Computed values

crystal	space group	system	functional	remark	result
AlCrO4	Cmmm, orthorhombic	-	r²SCAN+U	-	permittivity at 633 nm (ε1) 0.11; permittivity at 633 nm (ε2) 5.5
Ni3Cu	R-3m, rhombohedral	-	r2SCAN	-	quadrupole coupling size (Cu) 0.921 MHz; highest NQR line (Cu) 0.460 MHz
Mg3Nb2O8	Cmce, orthorhombic	V_{O} defect, at (0, 0.24, 0.23), Wyckoff 8f, defect E_form minimized over allowed chemical potentials	r²SCAN with HSE06 band edges	further charges may be stable	formation energy with Fermi level in mid gap 0.10 eV
SnSiGe2	Imm2, orthorhombic	(110) surface plane, H-passivated thin film, t = 11.8 Å	HSE06	-	surface ionization energy 4.80 eV
Mg2TiRh4Ge	P4/mmm, tetragonal	-	r2SCAN	-	shear modulus 78.7 GPa; Young's modulus 206 GPa; Poisson ratio 0.31; density 8.51 g/cm³; hydrostatic bulk modulus 180 GPa; universal anisotropy index 0.14
Au2Se	Pn-3m, cubic	-	r2SCAN	-	r2SCAN gap without the coupling 2.18 eV
Mg2IrGa6	P-3m1, trigonal	-	r2SCAN	-	interband ε2 (3 eV) 21; interband ε2 (5 eV) 7.4
Na2ZnO2	P21/c	-	r2SCAN	-	energy above hull 0.0 meV/atom; cohesive energy 3.40 eV/atom; density 3.68 g/cm³
La4Zr3O12	P1	interstitial Zr	r²SCAN with HSE06 band edges	-	zero phonon line (hole capture at charge +3) 3.63 eV; relaxation energy (hole capture at charge +3) 0.82 eV; mean phonon energy (hole capture at charge +3) 60 meV; lower bound on the Huang Rhys factor (hole capture at charge +3) 13.6; classical barrier to nonradiative capture (hole capture at charge +3) 2.42 eV; emission peak if radiative (hole capture at charge +3) 2.81 eV
CsAgUTe3	Cmcm	-	r²SCAN+rVV10	-	distance to the next valence band of its spin 0.00 eV
zinc-blende ZnTe	-	Al_{Zn}-Al_{Zn}	r2SCAN	-	binding energy (positive if they attract) (Al_Zn(+1) + Al_Zn(+1) → Al_Zn–Al_Zn(+2)) -0.33 eV
Cu3PSe4(010)/HfS2(0001) junction	-	-	r²SCAN+rVV10	-	work of separation 0.283 J/m²; shortest distance across 2.35 Å; interface dipole -0.514 eV
Ni16CoFe6Si7O40	Imm2, orthorhombic	-	r2SCAN	-	largest atomic moment 3.81 μB; magnetisation 0.67 T; lead of parallel spins over the best other order -91 meV per magnetic atom
Mn2Si(P2O7)2	C2/c, monoclinic	at T = 600 K	r²SCAN+U	-	lattice thermal conductivity (a) 1.6 W/(m K); lattice thermal conductivity (b) 1.4 W/(m K); lattice thermal conductivity (c) 1.8 W/(m K)
Na2Cu3Ge4O12	P-1, triclinic	at T = 600 K	r2SCAN	-	frequency below which heat is carried in 100 nm grains (50%) 60 cm-1; frequency below which heat is carried in 100 nm grains (90%) 267 cm-1
Si2C3	Imm2	-	rev-vdW-DF2	-	density of states within about 0.2 eV of the Fermi level 0.145 states/eV per atom
GaBN2	P-4m2	+2% uniaxial strain along [110]	PBEsol	-	volume 8.4 Å³/atom
Gd2Te4O11	C2/c, monoclinic	-	r2SCAN	-	magnetic moment 0.00 μB/atom
La2Te	I4/mmm	(101) surface, ending in Te over La	r²SCAN+rVV10	-	work function 2.96 eV
LiNO2	Imm2, orthorhombic	-	HSE06	-	volume 10.3 Å³/atom
MnHfTiO6	P4_2nm, tetragonal	-	r²SCAN+U and HSE06	-	elastic constant (C11) 298 GPa; elastic constant (C12) 203 GPa; elastic constant (C13) 155 GPa; elastic constant (C33) 477 GPa; elastic constant (C44) 120 GPa; elastic constant (C66) 226 GPa
CaAg2GeF8	P2/m, monoclinic	-	r²SCAN shifted to the HSE06 gap	-	refractive index at long wavelengths 1.52; electronic permittivity 2.31; refractive index at 589 nm 1.53; birefringence at long wavelengths 0.027; birefringence at 589 nm 0.028; Abbe number 56
BaBe2Ge2O7	Pmn2_1, orthorhombic	-	r²SCAN shifted to the HSE06 gap	-	refractive index at 589 nm (along a) 1.75; refractive index at 589 nm (along b) 1.78; refractive index at 589 nm (along c) 1.76
HfCuAl2	Cmcm, orthorhombic	-	r2SCAN	-	colour CIELAB (L*) 74; colour CIELAB (a*) 4; colour CIELAB (b*) 0.00; colour CIELAB (C*) 4